Simulation summary

La2YAl3O9 (Cmmm) / MACE-MPA-0 (machine-learned potential) / unit cell volume 324.8 Å³ / number of formula units Z 2 / volume per atom 10.83 Å³
Ag8Zn3Si2 (I-43m) / r2SCAN / unit cell volume (Z = 4) 850.7 Å³
Li4MoO4 (I4/m) / PBE / unit cell volume (18 atoms) 190.0 Å³
c-boron arsenide / PET-OMat-S+D3(BJ) (machine-learned potential) / unit cell volume (8 atoms) 108.7 Å³
SrCu2GeSe2S2 (P3121) / r2SCAN / unit cell volume (Z = 3) 536.4 Å³
TaNi2Al (Fm-3m) / r2SCAN / unit cell volume 209.1 Å³ / number of formula units Z 4 / volume per atom 13.07 Å³
Y3Ni4Ga4 (I-43m) / r2SCAN / unit cell volume 384.1 Å³ / number of atoms in the cell 22 / volume per atom 17.46 Å³
NaPuVBr6 (P-31c) / r2SCAN+U+rVV10 / unit cell volume (Z = 2) 542.9 Å³
rhombohedral germanium selenide (R3m) / rev-vdW-DF2 / unit cell volume (hexagonal axes, 6 atoms) 138.6 Å³
SrScB4C4 (P4/m) / PBEsol / unit cell volume 102.2 Å³ / number of atoms in the cell 10
antifluorite sodium selenide / PBEsol / unit cell volume 311.5 Å³ / number of formula units Z 4 / volume per atom 25.96 Å³
WSi2N4 (P-6m2) / r2SCANh / unit cell volume (Z = 4) 295.1 Å³ / volume per atom 10.54 Å³